{"formula": "BiBrS", "sg": "P2_1/m, No. 11", "xc": "PET-OMat-S+D3(BJ) (machine-learned potential)", "volume of the unit cell [Å³]": 179.3, "number of atoms in the cell": 6, "volume per atom [Å³]": 29.88}
{"formula": "CoMnNiTl", "sg": "F-43m, No. 216", "xc": "r²SCAN", "volume of the unit cell [Å³]": 226.0, "number of atoms in the cell": 16}
{"formula": "Cd2PbP2", "sg": "P-4m2", "xc": "vdW-DF-cx", "volume of the unit cell (Z = 1) [Å³]": 114.3, "volume per atom [Å³]": 22.86}
{"formula": "OsSe2", "sg": "Pa-3", "xc": "r2SCAN0", "volume of the unit cell (Z = 4) [Å³]": 208.3}
{"formula": "AgIn9Ni5", "sg": "P31m, No. 157", "xc": "MACE-MPA-0 (machine-learned potential)", "volume of the unit cell [Å³]": 285.8, "number of formula units Z": 1}
{"formula": "Fe13La6Sn", "sg": "I4/mcm, No. 140", "xc": "r²SCAN", "volume of the unit cell (80 atoms) [Å³]": 1621}
{"formula": "C4UZr3", "sg": "P2/c, No. 13", "xc": "r²SCAN", "volume of the unit cell (Z = 2) [Å³]": 218.4, "volume per atom [Å³]": 13.65}
{"formula": "1144-type As4Fe4RbSr", "xc": "r²SCAN", "volume of the unit cell [Å³]": 213.7, "number of atoms in the cell": 10, "volume per atom [Å³]": 21.37}
{"formula": "delta′-NbN", "sg": "P63/mmc", "xc": "GGA-PBE", "volume of the unit cell [Å³]": 42.93, "number of atoms in the cell": 4}
{"formula": "S3SnZr", "sg": "Pnma, No. 62", "xc": "HSE", "volume of the unit cell (Z = 4) [Å³]": 506.2, "volume per atom [Å³]": 25.31}
{"formula": "Sc3Ir2", "sg": "P-3m1", "xc": "r²SCAN", "volume of the unit cell [Å³]": 97.35, "number of atoms in the cell": 5}
{"formula": "AgIr2S4", "sg": "P2/m, No. 10", "xc": "r²SCAN", "volume of the unit cell (Z = 1) [Å³]": 154.9, "volume per atom [Å³]": 22.13}